Within r2SCAN and HSE06, orthorhombic Li2MnSnS4 (lithium manganese tin sulfide) (space group Pna21) is found to have a highest longitudinal piezoelectric constant e of 0.32 C/m², a largest longitudinal piezoelectric charge coefficient of 7.2 pC/N, a largest piezoelectric shear constant d of 10.6 pC/N, a hydrostatic piezoelectric strain coefficient (magnitude) of 0.5 pC/N, a maximum g33 over all directions of 106 mV m/N and a highest thickness coupling coefficient k_t² of 2.1 %.
Within r2SCAN+U and HSE06, triclinic CoTi3Sn2P6O24 (space group P1) is found to have a highest longitudinal piezoelectric constant e of 0.69 C/m², a largest longitudinal piezoelectric charge coefficient of 5.0 pC/N, a largest piezoelectric shear constant d of 5.9 pC/N, a hydrostatic piezoelectric strain coefficient (magnitude) of 8.6 pC/N, a maximum g33 over all directions of 44.1 mV m/N and a highest thickness coupling coefficient k_t² of 3.4 %.
Within r2SCAN+rVV10 and r2SCAN, monoclinic InAl2Sb3 (indium aluminum antimonide) (space group Cc) is found to have a highest longitudinal piezoelectric constant e of 0.10 C/m², a largest longitudinal piezoelectric charge coefficient of 1.3 pC/N, a largest piezoelectric shear constant d of 2.3 pC/N, a hydrostatic piezoelectric strain coefficient (magnitude) of 0.0 pC/N, a maximum g33 over all directions of 11.5 mV m/N and a highest thickness coupling coefficient k_t² of 0.1 %.
Within r2SCAN+rVV10 and r2SCAN, SrHgGeSe4 (space group Ama2) is found to have a highest longitudinal piezoelectric constant e of 0.18 C/m², a largest longitudinal piezoelectric charge coefficient of 3.0 pC/N, a largest piezoelectric shear constant d of 6.2 pC/N, a hydrostatic piezoelectric strain coefficient (magnitude) of 4.4 pC/N, a maximum g33 over all directions of 25.9 mV m/N and a highest thickness coupling coefficient k_t² of 0.4 %.
orthorhombic Ca2Ru2O7 (calcium ruthenium oxide) (space group Ima2) was studied in r2SCAN and HSE06, where its highest longitudinal piezoelectric constant e equals 0.59 C/m², its largest longitudinal piezoelectric charge coefficient equals 2.1 pC/N, its largest piezoelectric shear constant d equals 3.3 pC/N, its hydrostatic piezoelectric strain coefficient (magnitude) equals 1.4 pC/N, its maximum g33 over all directions equals 7.9 mV m/N and its highest thickness coupling coefficient k_t² equals 0.4 %.
Within r2SCAN and PBEsol+U, wurtzite-stannite MnCu2GeS4 is found to have a highest longitudinal piezoelectric constant e of 0.23 C/m², a largest longitudinal piezoelectric charge coefficient of 2.7 pC/N, a largest piezoelectric shear constant d of 3.8 pC/N, a hydrostatic piezoelectric strain coefficient (magnitude) of 0.4 pC/N, a maximum g33 over all directions of 26.9 mV m/N and a highest thickness coupling coefficient k_t² of 0.4 %.
Within r2SCAN, Y4O(NO3)(OH)9 (space group P21) is found to have a highest longitudinal piezoelectric constant e of 0.20 C/m², a largest longitudinal piezoelectric charge coefficient of 2.3 pC/N, a largest piezoelectric shear constant d of 3.3 pC/N, a hydrostatic piezoelectric strain coefficient (magnitude) of 0.7 pC/N, a maximum g33 over all directions of 33.3 mV m/N and a highest thickness coupling coefficient k_t² of 0.5 %.
Within r2SCAN+U and HSE06, orthorhombic Li2CoSiO4 (lithium cobalt silicate) (space group Pna21) is found to have a highest longitudinal piezoelectric constant e of 0.90 C/m², a largest longitudinal piezoelectric charge coefficient of 8.2 pC/N, a largest piezoelectric shear constant d of 10.6 pC/N, a hydrostatic piezoelectric strain coefficient (magnitude) of 0.9 pC/N, a maximum g33 over all directions of 118 mV m/N and a highest thickness coupling coefficient k_t² of 7.7 %.
Within r2SCAN, CdZn4Se4S (space group Imm2) is found to have a highest longitudinal piezoelectric constant e of 0.09 C/m², a largest longitudinal piezoelectric charge coefficient of 1.2 pC/N, a largest piezoelectric shear constant d of 2.3 pC/N, a hydrostatic piezoelectric strain coefficient (magnitude) of 0.1 pC/N, a maximum g33 over all directions of 14.7 mV m/N and a highest thickness coupling coefficient k_t² of 0.1 %.
cubic In4AsP3 (space group P-43m) was studied in r2SCAN+rVV10 and r2SCAN, where its highest longitudinal piezoelectric constant e equals 0.01 C/m², its largest longitudinal piezoelectric charge coefficient equals 0.1 pC/N, its largest piezoelectric shear constant d equals 0.2 pC/N, its hydrostatic piezoelectric strain coefficient (magnitude) equals 0.0 pC/N, its maximum g33 over all directions equals 0.9 mV m/N and its highest thickness coupling coefficient k_t² equals 0.0 %.
Ba2Ca2BiPO (space group I4mm) was studied in r2SCAN+rVV10 and r2SCAN, where its highest longitudinal piezoelectric constant e equals 0.42 C/m², its largest longitudinal piezoelectric charge coefficient equals 7.6 pC/N, its largest piezoelectric shear constant d equals 8.4 pC/N, its hydrostatic piezoelectric strain coefficient (magnitude) equals 0.5 pC/N, its maximum g33 over all directions equals 42.3 mV m/N and its highest thickness coupling coefficient k_t² equals 1.3 %.
Hg3Te2Br2 (space group I213) was studied in r2SCAN+rVV10 and r2SCAN, where its highest longitudinal piezoelectric constant e equals 0.33 C/m², its hydrostatic piezoelectric strain coefficient (magnitude) equals 0.0 pC/N, its maximum g33 over all directions equals 98.5 mV m/N, its maximum effective transverse piezoelectric stress constant of a clamped thin film equals 0.32 C/m² and its largest energy harvesting figure of merit e31,f²/ε equals 0.6 GPa.